Simulation summary

We ran r2SCAN on YTiS3 [P2_1/c, #14] and found that its formation energy relative to the convex hull is 86 meV/atom, its cohesive energy E_c is 5.47 eV per atom, its electronic density of states at the Fermi level N(E_F) is 0.04 per eV per atom, its bare Sommerfeld coefficient is 0.45 mJ/(mol K²) and its D_calc is 4.10 g/cm³.
We ran r2SCAN on Zr4Ru5In [P4/mmm, #123] and found that its formation energy relative to the convex hull is 23 meV/atom, its cohesive energy E_c is 6.29 eV per atom, its electronic density of states at the Fermi level N(E_F) is 0.22 per eV per atom, its bare Sommerfeld coefficient is 5.3 mJ/(mol K²) and its D_calc is 9.53 g/cm³.
We ran PBEsol on Ge3Sn [R3m, #160] and found that its standard entropy at 298.15 K is 142.08 J/(mol K).
When V6FeRh [Cmmm, #65] is calculated with r2SCAN, the formation energy relative to the convex hull is 42 meV/atom, the cohesive energy E_c is 4.95 eV per atom, the electronic density of states at the Fermi level N(E_F) is 0.68 per eV per atom, the bare Sommerfeld coefficient is 12.88 mJ/(mol K²) and the D_calc is 7.44 g/cm³.
We ran r2SCAN+rVV10 on BiB4O6(OH)3 [P-1] and found that its vibrational contribution to the entropy at 50 K is 22 J/(mol K), its vibrational contribution to the entropy at 100 K is 65 J/(mol K), its vibrational contribution to the entropy at 200 K is 148 J/(mol K), its vibrational contribution to the entropy at 298 K is 223 J/(mol K), its vibrational contribution to the entropy at 600 K is 410 J/(mol K) and its vibrational contribution to the entropy at 1000 K is 585 J/(mol K).
When NiIrPt [P4mm, #99] is calculated with r2SCAN, the formation energy relative to the convex hull is 46 meV/atom, the cohesive energy E_c is 5.86 eV per atom, the electronic density of states at the Fermi level N(E_F) is 0.75 per eV per atom, the bare Sommerfeld coefficient is 5.31 mJ/(mol K²), the D_calc is 18.32 g/cm³ and the ΔH_f (incl. SOC) is -0.036 eV per atom.
When spinel Ni3Se4 (+1% biaxial strain in the (001) plane) is calculated with PBEsol+DMFT, the electronic specific-heat coefficient γ is 15.806 mJ/(mol K²).
We ran r2SCAN on ZrRhSi [Pnma, #62] and found that its wavenumber of the lowest-lying optical phonon at the Brillouin zone centre (negative if imaginary) is 120.7 1/cm, its direction-averaged CLTE at 300 K is 7.591 ppm/K, its macroscopic Grüneisen parameter at 300 K is 1.829, its molar heat capacity at constant pressure and 300 K is 69.78 J/(mol K) and its standard entropy at 298.15 K is 84.42 J/(mol K).
When Zr6PdSe2 [P-62m] (at 5 GPa) is calculated with PBEsol+DMFT, the electronic specific-heat coefficient γ is 11.079 mJ/(mol K²).
When BaCaMgAsP [Cmc2_1, #36] is calculated with r2SCAN+rVV10, the vibrational contribution to the entropy at 50 K is 18.5 J/(mol K), the vibrational contribution to the entropy at 100 K is 57.5 J/(mol K), the vibrational contribution to the entropy at 200 K is 123.0 J/(mol K), the vibrational contribution to the entropy at 298 K is 168.0 J/(mol K), the vibrational contribution to the entropy at 600 K is 252.5 J/(mol K) and the vibrational contribution to the entropy at 1000 K is 315.5 J/(mol K).
We ran r2SCAN on CoPdGa2 [P4/mmm, #123] and found that its formation energy relative to the convex hull is 47 meV/atom, its cohesive energy E_c is 4.00 eV per atom, its electronic density of states at the Fermi level N(E_F) is 0.31 per eV per atom, its bare Sommerfeld coefficient is 2.92 mJ/(mol K²) and its D_calc is 9.65 g/cm³.
We ran r2SCAN on Hg(OH)F [P2_12_12_1, #19] and found that its vibrational contribution to the entropy at 50 K is 17.6 J/(mol K), its vibrational contribution to the entropy at 100 K is 40.0 J/(mol K), its vibrational contribution to the entropy at 200 K is 75.2 J/(mol K), its vibrational contribution to the entropy at 298 K is 100.8 J/(mol K), its vibrational contribution to the entropy at 600 K is 153.6 J/(mol K) and its vibrational contribution to the entropy at 1000 K is 197.6 J/(mol K).
We ran PET-OMAD-S (machine-learned potential) on Ti4IrRh3Sb4 [P-43m, #215] and found that its direction-averaged CLTE at 300 K is 7.386 ppm/K, its macroscopic Grüneisen parameter at 300 K is 1.498, its molar heat capacity at constant pressure and 300 K is 282.7 J/(mol K) and its standard entropy at 298.15 K is 379.7 J/(mol K).
We ran r2SCAN+rVV10, harmonic on Ba2Ag2HfSe5 [C2/m, #12] and found that its upper limit of the phonon spectrum calculated with vdW-corrected r²SCAN is 212 1/cm, its S_vib(298 K, r2SCAN) is 444 J/(mol K) and its r²SCAN minimum phonon frequency (negative if imaginary, otherwise set to 0) is 0 1/cm.
We ran r2SCAN on Zr3Co [Cmcm, #63] and found that its formation energy relative to the convex hull is 24 meV/atom, its cohesive energy E_c is 5.58 eV per atom, its electronic density of states at the Fermi level N(E_F) is 0.98 per eV per atom, its bare Sommerfeld coefficient is 9.28 mJ/(mol K²) and its D_calc is 6.93 g/cm³. In experiments on Zr3Co (Cmcm), the density is 7.07 g/cm³ (PuBr3 (BRe3) type).
We ran PBEsol+DMFT on Ti2GaSi3 [Amm2, #38] and found that its electronic specific-heat coefficient γ is 5.232 mJ/(mol K²).
When Zr5RuRh2 [Pbam, #55] is calculated with r2SCAN, the formation energy relative to the convex hull is 80 meV/atom, the cohesive energy E_c is 6.25 eV per atom, the electronic density of states at the Fermi level N(E_F) is 0.82 per eV per atom, the bare Sommerfeld coefficient is 15.52 mJ/(mol K²) and the D_calc is 8.47 g/cm³.
We ran r2SCAN on bulk Ni2In3 and found that its volume change on formation from the elements is -11.9 %, its enthalpy of formation from the elements is -107.5 kJ/mol, its energy above the convex hull of competing phases is -10.0 kJ/mol, its modulus of elasticity in tension is 143 GPa, its incompressibility is 109 GPa and its shear modulus G is 56 GPa.
When TbAl [Pbcm, #57] is calculated with r2SCAN, the formation energy relative to the convex hull is 0.0 meV/atom, the electronic density of states at the Fermi level N(E_F) is 0.52 per eV per atom, the bare Sommerfeld coefficient is 2.44 mJ/(mol K²) and the D_calc is 6.59 g/cm³. As measured, TbAl (Pbcm) has a density of 6.621 g/cm³ (X-ray density).
We ran PBEsol+DMFT on the (100) SrLaNiO4 surface [I4mm, #107] (9.5 Å film) and found that its electronic specific-heat coefficient γ is 45.269 mJ/(mol K²).
When LiSr2Fe2N3 [C2/c, #15] is calculated with r2SCAN, the vibrational contribution to the entropy at 50 K is 12.0 J/(mol K), the vibrational contribution to the entropy at 100 K is 48.8 J/(mol K), the vibrational contribution to the entropy at 200 K is 122.4 J/(mol K), the vibrational contribution to the entropy at 298 K is 181.6 J/(mol K), the vibrational contribution to the entropy at 600 K is 304.8 J/(mol K) and the vibrational contribution to the entropy at 1000 K is 403.2 J/(mol K).
We ran r2SCAN on Mg3IrIn3Ge2 [P-62m, #189] and found that its formation energy relative to the convex hull is 77 meV/atom, its cohesive energy E_c is 3.25 eV per atom, its electronic density of states at the Fermi level N(E_F) is 0.33 per eV per atom, its bare Sommerfeld coefficient is 6.93 mJ/(mol K²), its D_calc is 6.82 g/cm³ and its ΔH_f (incl. SOC) is -0.220 eV per atom.
We ran PBEsol+DMFT on FeCoAl2 [Fm-3m] and found that its electronic specific-heat coefficient γ is 9.404 mJ/(mol K²).
We ran PBEsol+DMFT on SrMoCO2 [P4/mmm] and found that its electronic specific-heat coefficient γ is 3.530 mJ/(mol K²).